zincite (ZnO), N substitutional on O next to a Si substitutional on Zn (N<sub>O</sub>–Si<sub>Zn</sub>) | r2SCAN | ΔE relative to the closest pair (lowest found, q = +1, d = 3.23 Å): 0.76 eV | ΔE relative to the closest pair (lowest found, q = +1, d = 3.79 Å): 0.76 eV | ΔE relative to the closest pair (lowest found, q = +1, d = 4.57 Å): 0.82 eV
beta-Ga<sub>2</sub>O<sub>3</sub>, Be substitutional on Ga next to a Zn substitutional on Ga (Be<sub>Ga</sub>–Zn<sub>Ga</sub>) | r2SCAN | ΔE relative to the closest pair (lowest found, q = -2, d = 4.47 Å): -0.05 eV
cubic Sc2O3 (Ia-3), N on O's site next to Zr on Sc's site | r2SCAN | ΔE relative to the closest pair (lowest found, q = 0, d = 3.68 Å): 0.37 eV | ΔE relative to the closest pair (lowest found, q = 0, d = 3.9 Å): 0.38 eV | ΔE relative to the closest pair (lowest found, q = 0, d = 4.16 Å): 0.39 eV | ΔE relative to the closest pair (lowest found, q = 0, d = 4.17 Å): 0.40 eV | ΔE relative to the closest pair (lowest found, q = 0, d = 4.18 Å): 0.39 eV | ΔE relative to the closest pair (lowest found, q = 0, d = 4.2 Å): 0.39 eV